Simulation summary

compound, symmetry, case, theory, remark, result
RbHoO2, R-3m, -, r²SCAN, -, position of the strongest Raman peak 367 1/cm; average electronic permittivity εel 3.46
Ac5InTe4, "I4/m, No. 87", spin-orbit: if heavy, "the Boltzmann equation for a metal (r²SCAN, scaled by Ziman's formula, with PBEsol's spin-orbit correction)", -, "r2SCAN Ziman electron-phonon resistivity at 77 K, SOC-corrected where applicable 9.26 uOhm cm"
Ba4TiSb4, P42/nmc, Sb vacancy, r²SCAN+rVV10 with HSE06 band edges, -, (+2/+1) defect level above the top of the valence band 0.51 eV; (+2/+1) defect level below the bottom of the conduction band 0.58 eV; (+1/0) defect level above the top of the valence band 0.97 eV; (+1/0) defect level below the bottom of the conduction band 0.11 eV
B2Cr3W, "Fmm2, No. 42", -, r²SCAN, -, plasma frequency ωp 3.52 eV; √⟨v_F²⟩ 2.63 ×10⁵ m/s; λ × ρ0 11.5 ×10⁻¹⁶ Ω m²; min. plasma freq. 3.02 eV; maximum Drude plasma frequency 4.34 eV; ρ0λ along the best axis 7.61 ×10⁻¹⁶ Ω m²
Si2V3W3, "R32, No. 155", -, r²SCAN, -, G-modulus 153 GPa; Young's modulus 384 GPa
BaOSnTe, "Pnma, No. 62", -, r²SCAN+rVV10, -, electron effective mass 0.27 m₀
Al2AuMn, "P4/mmm, No. 123", -, r²SCAN, -, absorption cross section per unit volume of a small sphere in water from 400 to 700 nm 18 μm²/μm³; absorption cross section per unit volume of a small sphere in water from 700 to 1350 nm 5.9 μm²/μm³
Cu3PSe4, Pmn21, "Sn substituting for Cu (site 1 of 2), 1 in 12", LDA, doubtful: it includes the strain energy of another functional's geometry, substitution energy E_sub 0.59 eV